At the r2SCAN+rVV10 with HSE06 band edges level, O on Sb's site in zinc-blende GaSb (F-43m) (in the growth that favours it most) shows an E_form at the VBM (q = -1) of 3.33 eV, an E_form at the VBM (q = -2) of 3.99 eV and an E_form at the VBM (q = -3) of 4.81 eV.

At the r2SCAN with HSE06 band edges level, Si on Ga's site in Bi3Ga5O12 (Ia-3d) (site 24d at 0.38 0 0.25, in the growth that favours it most) (remark: further charges may be stable) shows an E_form at the VBM (q = +1) of -1.36 eV and an E_form at the VBM (q = -1) of 7.45 eV.

According to r2SCAN+rVV10 with HSE06 band edges, a missing Si atom in As4Cd2GeSi (I-4) (in the growth that favours it most) (remark: further charges may be stable) has an E_form at the VBM (q = +2) of 1.71 eV, an E_form at the VBM (q = +1) of 1.76 eV, an E_form at the VBM (q = 0) of 1.58 eV, an E_form at the VBM (q = -1) of 2.56 eV, an E_form at the VBM (q = -2) of 3.35 eV and an E_form at the VBM (q = -3) of 4.49 eV.

According to r2SCAN with HSE06 band edges, a missing Ga atom in GaLiO6Si2 clinopyroxene (C2/c) (in the growth that favours it most) (remark: The perfect crystal gains by a distortion that a defect or a carrier set off in another calculation, so it is probably unstable at 0 K, and these numbers are for the undistorted form) has an E_form at the VBM (q = +1) of 4.50 eV, an E_form at the VBM (q = 0) of 6.39 eV, an E_form at the VBM (q = -1) of 8.50 eV, an E_form at the VBM (q = -2) of 10.12 eV and an E_form at the VBM (q = -3) of 13.70 eV.

At the r2SCAN with HSE06 band edges level, a missing N atom in H6LiN3Na2 (P4_2/m) (site 8k at 0.2 0.72 0.34, in equilibrium with the phases into which the crystal would decompose) (remark: further charges may be stable) shows an E_form at the VBM (q = +1) of -1.91 eV and an E_form at the VBM (q = 0) of 2.05 eV.

At the r2SCAN with HSE06 band edges level, a N-on-Se substitution in Ca3S2Se (P-3m1) (in the growth that favours it most) shows an E_form at the VBM (q = +1) of 1.40 eV, an E_form at the VBM (q = 0) of 1.81 eV and an E_form at the VBM (q = -1) of 2.97 eV.

According to r2SCAN with HSE06 band edges, a Li-on-Zn substitution in brannerite-type O6V2Zn (C2/m) (in the growth that favours it most) has an E_form at the VBM (q = +3) of -0.34 eV, an E_form at the VBM (q = +2) of -0.27 eV and an E_form at the VBM (q = -1) of 2.55 eV.

According to r2SCAN with HSE06 band edges, Zn vacancy in ZnSO4 (Pnma) (in the growth that favours it most) (remark: By its imaginary polar vibration the perfect crystal would distort at 0 K, and these numbers are for the undistorted form) has an E_form at the VBM (q = +2) of 2.44 eV, an E_form at the VBM (q = -1) of 3.84 eV and an E_form at the VBM (q = -2) of 5.77 eV.

According to r2SCAN with HSE06 band edges, a Mg-on-Er substitution in ErH2K3O10Si3 (Pnma) (in the growth that favours it most) (remark: further charges may be stable) has an E_form at the VBM (q = 0) of 1.03 eV and an E_form at the VBM (q = -1) of 3.21 eV.

At the r2SCAN with HSE06 band edges level, a missing Ba atom in BaO2Sr (R-3m) (in the growth that favours it most) shows an E_form at the VBM (q = 0) of 2.81 eV, an E_form at the VBM (q = -1) of 3.21 eV and an E_form at the VBM (q = -2) of 4.19 eV.

At the r2SCAN with HSE06 band edges level, a vanadium-on-Ta substitution in Aurivillius-phase Bi2O9SrTa2 (Cmc2_1) (in the growth that favours it most) (remark: further charges may be stable) shows an E_form at the VBM (q = -1) of 3.38 eV and an E_form at the VBM (q = -2) of 6.57 eV.

At the r2SCAN+rVV10 with HSE06 band edges level, the Sn self-interstitial in 2H-S2Sn (P-3m1) (in the growth that favours it most) (remark: further charges may be stable) shows an E_form at the VBM (q = +4) of -3.30 eV, an E_form at the VBM (q = +3) of -2.67 eV, an E_form at the VBM (q = +2) of -1.93 eV and an E_form at the VBM (q = 0) of 1.77 eV.

At the r2SCAN with HSE06 band edges level, an Al-on-Zn substitution in B2O6TiZn (P2_1/c) (in the growth that favours it most) (remark: further charges may be stable) shows an E_form at the VBM (q = +1) of -3.47 eV.

At the r2SCAN+rVV10 with HSE06 band edges level, a F-on-S substitution in Ba2S4Ti (Pnma) (site 4c at 0.19 0.25 0.4, in the growth that favours it most) (remark: further charges may be stable) shows an E_form at the VBM (q = +1) of -0.98 eV, an E_form at the VBM (q = 0) of 1.42 eV and an E_form at the VBM (q = -1) of 5.30 eV.

At the r2SCAN with HSE06 band edges level, S on O's site in ZnC2O4 (P21/c) (site 4e at 0.2 0.2 0.82, in the growth that favours it most) (remark: further charges may be stable) shows an E_form at the VBM (q = 0) of 1.30 eV.

According to r2SCAN with HSE06 band edges, a F-on-Se substitution in Ag2BeGeSe4 (I-4) (in the growth that favours it most) has an E_form at the VBM (q = +1) of 1.46 eV, an E_form at the VBM (q = 0) of 1.99 eV and an E_form at the VBM (q = -1) of 2.82 eV.

At the r2SCAN+rVV10 with HSE06 band edges level, the S self-interstitial in S9Sb8Se3 (P-1) (in the growth that favours it most) (remark: further charges may be stable) shows an E_form at the VBM (q = -2) of 3.05 eV.

According to r2SCAN+rVV10 with HSE06 band edges, a missing B atom in h-BN (P6_3/mmc) (in the growth that favours it most) (remark: The perfect crystal gains by a distortion that a defect or a carrier set off in another calculation, so it is probably unstable at 0 K, and these numbers are for the undistorted form) has an E_form at the VBM (q = -3) of 19.91 eV.

According to r2SCAN with HSE06 band edges, the Co self-interstitial in calcium-ferrite-type CaCo2O4 (in the growth that favours it most) has an E_form at the VBM (q = +3) of 2.56 eV, an E_form at the VBM (q = +1) of 3.63 eV and an E_form at the VBM (q = 0) of 5.74 eV.

According to r2SCAN+rVV10 with HSE06 band edges, an O-on-Te substitution in zinc-blende MgTe (in the growth that favours it most) has an E_form at the VBM (q = +1) of 2.19 eV, an E_form at the VBM (q = 0) of 2.37 eV, an E_form at the VBM (q = -1) of 5.21 eV and an E_form at the VBM (q = -2) of 8.64 eV.

At the r2SCAN+rVV10 with HSE06 band edges level, a missing Al atom in Al2Te4Zn (I-4) (site 2b at 0 0 0.5, in the growth that favours it most) (remark: further charges may be stable) shows an E_form at the VBM (q = +3) of 1.46 eV, an E_form at the VBM (q = +2) of 1.65 eV, an E_form at the VBM (q = +1) of 2.00 eV, an E_form at the VBM (q = 0) of 2.51 eV, an E_form at the VBM (q = -1) of 2.74 eV and an E_form at the VBM (q = -2) of 3.90 eV.

According to r2SCAN with HSE06 band edges, Ag vacancy in AgZnPS4 (Pna21) (in the growth that favours it most) (remark: further charges may be stable) has an E_form at the VBM (q = +1) of 0.47 eV, an E_form at the VBM (q = 0) of 0.89 eV and an E_form at the VBM (q = -1) of 1.41 eV.

According to r2SCAN with HSE06 band edges, a missing O atom in Ga4O8Si (C2/m) (site 4i at 0.35 0 0.54, in the growth that favours it most) (remark: further charges may be stable) has an E_form at the VBM (q = +2) of -3.84 eV, an E_form at the VBM (q = +1) of -0.66 eV and an E_form at the VBM (q = 0) of 1.72 eV.

At the r2SCAN+rVV10 with HSE06 band edges level, Cl on O's site in alpha-V2O5 (Pmmn) (site 4e at 0.25 0.1 0.49, in the growth that favours it most) (remark: further charges may be stable) shows an E_form at the VBM (q = 0) of 1.75 eV.

According to r2SCAN with HSE06 band edges, the C self-interstitial in 2H-CSi (P6_3mc) (in the growth that favours it most) has an E_form at the VBM (q = +2) of 4.01 eV, an E_form at the VBM (q = +1) of 4.86 eV, an E_form at the VBM (q = 0) of 6.34 eV, an E_form at the VBM (q = -1) of 9.12 eV and an E_form at the VBM (q = -2) of 12.10 eV.

According to r2SCAN with HSE06 band edges, a missing S atom in CdCu2S2Se2Si (C2) (in the growth that favours it most) has an E_form at the VBM (q = +2) of 1.29 eV, an E_form at the VBM (q = +1) of 2.04 eV, an E_form at the VBM (q = 0) of 1.72 eV, an E_form at the VBM (q = -1) of 3.47 eV and an E_form at the VBM (q = -2) of 5.40 eV.

At the r2SCAN with HSE06 band edges level, the Hf self-interstitial in c-Hf3N4 (in equilibrium with the phases into which the crystal would decompose) (remark: further charges may be stable) shows an E_form at the VBM (q = -2) of 19.94 eV.

According to r2SCAN+rVV10 with HSE06 band edges, the In self-interstitial in AlIn2Sb3 (I-4m2) (in the growth that favours it most) (remark: further charges may be stable) has an E_form at the VBM (q = +2) of 1.63 eV, an E_form at the VBM (q = +1) of 1.42 eV, an E_form at the VBM (q = 0) of 2.36 eV and an E_form at the VBM (q = -1) of 4.02 eV.

At the r2SCAN with HSE06 band edges level, a missing Sn atom in gamma-N4Sn3 (site 16d at 0.5 0.5 0.5, in equilibrium with the phases into which the crystal would decompose) (remark: further charges may be stable) shows an E_form at the VBM (q = +4) of 2.64 eV, an E_form at the VBM (q = +3) of 3.13 eV, an E_form at the VBM (q = +2) of 3.75 eV, an E_form at the VBM (q = +1) of 5.33 eV, an E_form at the VBM (q = 0) of 6.73 eV and an E_form at the VBM (q = -1) of 8.78 eV.

At the r2SCAN with HSE06 band edges level, a N-on-O substitution in Cu2O4Sr (I4_1/a) (in equilibrium with the phases into which the crystal would decompose) shows an E_form at the VBM (q = 0) of 3.83 eV and an E_form at the VBM (q = -1) of 6.21 eV.

At the r2SCAN with HSE06 band edges level, a F-on-O substitution in Hf2N2O (P1) (site 1a at 0.52 0.99 0.7, in the growth that favours it most) shows an E_form at the VBM (q = +1) of -1.51 eV and an E_form at the VBM (q = 0) of 1.64 eV.

According to r2SCAN+rVV10 with HSE06 band edges, Mg on Al's site in AgAlTe2 (I-42d) (in the growth that favours it most) has an E_form at the VBM (q = 0) of 0.97 eV and an E_form at the VBM (q = -1) of 1.04 eV.